Simulation summary

When Sc2GeTe [R3m] is calculated with PET-MAD-S 1.6 (machine-learned potential), the unit cell volume (hexagonal axes, Z = 3) is 282.9 Å³.